When Ba7In2Se6F8 (space group #12) is calculated with r2SCAN with spin–orbit coupling, the valence-band spin splitting is 0.00 meV, the linear-in-k valence-band spin-splitting parameter is 0.00 eV Å, the conduction-band spin splitting is 0.00 meV and the conduction-band spin-splitting constant α is 0.00 eV Å.
We ran r2SCAN+U on Mn3SnO6 (space group #7) and found that its energy above the convex hull is 87 meV atom⁻¹, its crystallographic density Dx is 5.77 g/cm^3 and its energy of formation including the spin-orbit interaction is -1.944 eV atom⁻¹.
When amorphous Sb18Si11S71 is calculated with r2SCAN+D3 (remark: a learned potential made the glass; the network and its density may be an artifact of the potential), the formation energy per atom is -0.285 eV atom⁻¹.
When O vacancy in Cu3Ta7O19 (space group P63/m) (site 4e at 0 0 0.16) is calculated with r2SCAN with HSE06 band edges (remark: further charges may be stable), the transition level ε(2+/1+) measured from the VBM is 1.50 eV, the transition level ε(2+/1+) measured down from the CBM is 0.91 eV, the transition level ε(1+/0) measured from the VBM is 1.76 eV and the transition level ε(1+/0) measured down from the CBM is 0.65 eV.